Calculated properties

Ga2TeS in R-3m; GGA-PBEsol; cell volume (hexagonal axes): 250.1 Å³; number of formula units Z: 3
BaMnRhP2 in I-4m2; GGA-PBEsol; cell volume: 185.2 Å³; number of formula units Z: 2
SnTiO4 in I41md; PET-OMAD-S (machine-learned potential); cell volume: 270.6 Å³; number of atoms in the cell: 24; volume per atom: 11.28 Å³
Fe2AlB2 MAB phase; rMS-RPBEl; cell volume (Z = 2): 91.67 Å³; volume per atom: 9.167 Å³